Calculated properties

1. orthorhombic ordered Sr0.5Ca0.5Ga3 in #74: r²SCAN+rVV10 current spin polarization (I_maj − I_min)/(I_maj + I_min) 0.0 %, √⟨v_F²⟩ 6.62 10⁵ m/s, lowest Drude plasma frequency in any crystal direction 1.17 eV, ρλ figure of merit 24.8 10⁻¹⁶ Ω m², ρ_0λ along the optimal transport axis 17.2 10⁻¹⁶ Ω m², ρ_0λ along the worst transport axis 182.2 10⁻¹⁶ Ω m²
2. ScMnSb in P-62m: DFT (r2SCAN) magnetization M 0.99 μB per atom